crystal & symmetry & method & long-wavelength index of refraction & high-frequency dielectric constant & RI at 589 nm & Δn (long-wavelength limit) & birefringence at a wavelength of 589 nm & optical absorption edge at 1 μm⁻¹ (direct transitions only) [eV] \\
\hline
La2CoPdO6 & P21/c & r2SCAN+U shifted to the HSE06 gap & 2.64 & 6.94 & 3.02 & 0.026 & 0.058 & 2.56 \\